Crystal & Symmetry & System & Functional & Remark & Calculated VBM–CBM gap [eV] & experiment \\
\hline
K2InSn2Cl7 & Imm2 & - & HSE & - & 2.84 & - \\
Ru₂FeLa₂ & Immm, orthorhombic & - & HSE & - & 0.00 & - \\
C₂H₂N₆O₄ & P2₁/c, monoclinic & - & HSE06+D3(BJ) & - & 4.99 & - \\
TiCr₃Na₃Se₈ & R3̄m, rhombohedral & - & HSE & - & 1.07 & - \\
PdNiIn2 & P4/mmm & - & HISS & - & 0.00 & - \\
Zn₂Ag₃Cu₃ & Pm, monoclinic & - & r²SCAN & - & 0.00 & - \\
MoCl₆ & P3̄1m, trigonal & - & evGW@r²SCAN & - & 2.83 & - \\
HfMn6Al6 & Imm2 & - & r²SCAN & - & 0.00 & - \\
GdLa₃O & P4/mmm, tetragonal & - & HSE & - & 0.00 & - \\
VNaSe₂F₂ & P2₁, monoclinic & - & r²SCAN & - & 0.00 & - \\
ScBC & P6₃/mmc, hexagonal & - & r²SCAN & - & 0.00 & - \\
Cd₃S₂Te & Cm, monoclinic & +1.5% biaxial strain in the (001) plane & GGA-PBEsol & - & 0.44 & - \\
YRb₂IO₆ & R3̄m, rhombohedral & - & HSE & - & 3.96 & - \\
Ba2MgTeO6 & C2/m & on the lattice of Sr2MgTeO6 & r²SCAN & - & 3.48 & - \\
Pu₂Tl₃NaSe₆ & C2/m, monoclinic & - & r²SCAN+rVV10 & - & 0.35 & - \\
MgB4 & Pnma & - & optB86b-vdW & - & 0.34 & - \\
GaIn₄P₄As & I4̄m2, tetragonal & at 2 GPa & DFT-LDA & - & 0.40 & - \\
NiPt₅Si₆ & C2/m, monoclinic & on the lattice of Co5NiSi6 & BEEF-vdW & - & 0.00 & - \\
Sr3PbTe4 & Pm-3m & - & HSE & - & 1.83 & - \\
B2 NaH & - & - & HSE & - & 1.88 & - \\
Ni₂Mo₃ & C2/m, monoclinic & - & OFR2 & - & 0.00 & - \\
Ba2HgS5 & Pnma & - & B3LYP & - & 3.03 & - \\
CoB₂F₈ & C2/c, monoclinic & - & r²SCAN+U+rVV10 & - & 4.33 & - \\
MoMgF₆ & R3̄, rhombohedral & - & HSE & - & 2.30 & - \\
NaNi2S3 & P-3m1 & - & HSE & - & 0.97 & - \\
SnSrO₂ & Pmmn, orthorhombic & - & HSE & - & 1.83 & - \\
CrTlCs₂I₆ & Fm3̄m, cubic & - & r²SCAN+U+rVV10 & - & 1.43 & - \\
LaSbO4 & C2/c & - & TASK & - & 4.01 & - \\
rock-salt ScN & Fm3̄m, cubic & +4.5% uniaxial strain along [111], other dimensions held & HSEsol & - & 0.73 & unstrained ScN (Fm-3m): band gap 0.9 eV \\
AlGaAsP & R3m, rhombohedral & - & evGW0 & - & 2.45 & - \\
PrWN3 & Pna21 & - & r²SCANh & 4f levels left out & 1.81 & - \\
BiCaSe₃ & C2/m, monoclinic & - & WC & - & 1.17 & - \\